At the PBEsol level, monoclinic HgZn2Te3 (Cc) shows an electron effective mass m* of 0.04 m_e.